Simulation summary

## Cr2Ge3O10 (Cm)
r²SCAN+U+rVV10 results
total spin moment: 4.00 μB per formula unit

## Ni2Pd3Pt4 (No. 71)
LDA results
remark: another spin order may be lower
total spin moment: 3.08 μB per formula unit

## MnGe (P213)
HSE06 results
remark: other calculations of this phase find no net moment
magnetic moment: 3.78 μB/formula unit

## Ba2CuF6 (I4/mmm)
r2SCAN results
net magnetic moment: 0.00 μB/formula unit